{"compound": "hexagonal Y₄C₂BiSb", "space_group": "P-6m2", "method": "r2SCAN", "interband ε2 (3 eV)": 7.1, "interband ε2 (5 eV)": 8.1}
{"compound": "hexagonal LaIr₆Ge₃Si", "space_group": "P-6m2", "method": "r2SCAN", "interband ε2 (0.5 eV)": 41, "interband ε2 (0.75 eV)": 31, "interband ε2 (1 eV)": 25, "interband ε2 (1.25 eV)": 26, "interband ε2 (1.5 eV)": 18, "interband ε2 (2 eV)": 20}
{"compound": "orthorhombic ordered SrSn₀.₂₅Si₀.₇₅", "space_group": "Pmm2", "method": "r2SCAN", "interband ε2 (3 eV)": 13, "interband ε2 (5 eV)": 5.9}
{"compound": "tetragonal VCo₂Zn", "space_group": "P4/mmm", "method": "r2SCAN", "interband ε2 (0.5 eV)": 40, "interband ε2 (0.75 eV)": 32, "interband ε2 (1 eV)": 28, "interband ε2 (1.25 eV)": 25, "interband ε2 (1.5 eV)": 27, "interband ε2 (2 eV)": 30}
{"compound": "rhombohedral SrNi₂Cu", "space_group": "R-3m", "method": "r2SCAN", "interband ε2 (3 eV)": 8.3, "interband ε2 (5 eV)": 3.3}
{"compound": "cubic HfTaNb₂", "space_group": "Fm-3m", "method": "r2SCAN", "interband ε2 (3 eV)": 15, "interband ε2 (5 eV)": 18}
{"compound": "monoclinic PdAg₅Au₆", "space_group": "C2/m", "method": "r2SCAN", "interband ε2 (0.5 eV)": 32, "interband ε2 (0.75 eV)": 27, "interband ε2 (1 eV)": 10, "interband ε2 (1.25 eV)": 4.8, "interband ε2 (1.5 eV)": 4.2, "interband ε2 (2 eV)": 5.4}
{"compound": "monoclinic AsTeSe₄", "space_group": "C2/m", "method": "r²SCAN+rVV10", "interband ε2 (3 eV)": 28, "interband ε2 (5 eV)": 6.8}
{"compound": "rhombohedral LaRhSi₂", "space_group": "R-3m", "method": "r2SCAN", "interband ε2 (0.5 eV)": 51, "interband ε2 (0.75 eV)": 38, "interband ε2 (1 eV)": 30, "interband ε2 (1.25 eV)": 20, "interband ε2 (1.5 eV)": 13, "interband ε2 (2 eV)": 11}
{"compound": "rhombohedral LaIn₄SnS₈", "space_group": "R3m", "method": "r²SCAN+rVV10", "interband ε2 (3 eV)": 3.4, "interband ε2 (5 eV)": 8.1}
{"compound": "Ca2InSnN", "space_group": "P4/mmm", "method": "r2SCAN", "interband ε2 (0.5 eV)": 12, "interband ε2 (0.75 eV)": 12, "interband ε2 (1 eV)": 12, "interband ε2 (1.25 eV)": 15, "interband ε2 (1.5 eV)": 19, "interband ε2 (2 eV)": 22}
{"compound": "Y3Ag4Ga2", "space_group": "C2/m", "method": "r2SCAN", "interband ε2 (0.5 eV)": 70, "interband ε2 (0.75 eV)": 52, "interband ε2 (1 eV)": 40, "interband ε2 (1.25 eV)": 26, "interband ε2 (1.5 eV)": 19, "interband ε2 (2 eV)": 11}
{"compound": "cubic NaAg₂", "space_group": "Fd-3m", "method": "r2SCAN", "interband ε2 (0.5 eV)": 15, "interband ε2 (0.75 eV)": 32, "interband ε2 (1 eV)": 50, "interband ε2 (1.25 eV)": 26, "interband ε2 (1.5 eV)": 11, "interband ε2 (2 eV)": 5.9}
{"compound": "cubic LaMgCuIn", "space_group": "F-43m", "method": "r2SCAN", "interband ε2 (3 eV)": 14, "interband ε2 (5 eV)": 7.3}
{"compound": "NiRh6Ir5", "space_group": "Cmmm", "method": "r2SCAN", "interband ε2 (0.5 eV)": 306, "interband ε2 (0.75 eV)": 127, "interband ε2 (1 eV)": 74, "interband ε2 (1.25 eV)": 55, "interband ε2 (1.5 eV)": 48, "interband ε2 (2 eV)": 35}
{"compound": "orthorhombic Cu₄AuGe", "space_group": "Imma", "method": "r2SCAN", "interband ε2 (0.5 eV)": 77, "interband ε2 (0.75 eV)": 44, "interband ε2 (1 eV)": 40, "interband ε2 (1.25 eV)": 26, "interband ε2 (1.5 eV)": 19, "interband ε2 (2 eV)": 12}